r²SCAN predicts that Ba3Cu4Ga2 [C2/m] has an imaginary part of the interband dielectric function at 3 eV of 5.7 and an imaginary part of the interband dielectric function at 5 eV of 4.3.

r2SCAN with HSE06 band edges gives the V_W defect in hexagonal zinc tungsten nitride (ZnWN2) [P63/mmc, #194] (in equilibrium with the host's decomposition products) a charge-state -4 formation energy (E_F at the VB maximum) of 5.62 eV.

r2SCAN+U gives tetragonal magnesium zinc manganese oxide (Mg2ZnMnO4) [I-42m, #121] (at T = 600 K) a cutoff frequency for 50% of the phonon heat transport in 100 nm grains of 114 cm⁻¹ and a cutoff frequency for 90% of the phonon heat transport in 100 nm grains of 257 cm⁻¹.

r²SCAN gives stannite copper zinc germanium sulfide a Cu 3d electron count per atom (filled states) of 9.7, a copper 3d band centre (filled states only, valence band top at zero) of -2.00 eV, a Zn 3d electron count per atom (filled states) of 10, a zinc 3d band centre (filled states only, valence band top at zero) of -7.51 eV, a Ge 4s electron count per atom (filled states) of 1.3 and a germanium 4s band centre (filled states only, valence band top at zero) of -11.02 eV.

r²SCAN gives TiNiSi-type MnCoSi an rms displacement of Mn along the a axis at 298 K of 0.072 Å, a b-axis RMS displacement of Mn at 298 K of 0.073 Å, an rms thermal displacement of Mn atoms parallel to c at 298 K of 0.072 Å, an rms displacement of Co along the a axis at 298 K of 0.066 Å, a b-axis RMS displacement of Co at 298 K of 0.060 Å and an rms thermal displacement of Co atoms parallel to c at 298 K of 0.060 Å.

r²SCAN predicts that rhombohedral B2PSb [R3m, #160] (+4.5% (11-20) biaxial strain) has a computed minimum vertical band gap of 0.995 eV.

r²SCAN predicts that the neutral V_Ni defect (5-fold site) in tetragonal La2Ni3Zn5 intermetallic [P-4m2, #115] (30-atom simulation cell) has an average DOS within approximately ±0.4 eV of the Fermi level of 0.640 states/eV per atom.

r²SCAN predicts that monoclinic strontium calcium zinc arsenide (SrCaZn2As3) [C2/m, #12] has a b-axis hole mass m_h,b of 0.20 m_e, an effective mass of holes at 13° to the ab-plane normal of 0.61 m_e and a m_h at 13° to [100] of 4.0 m_e.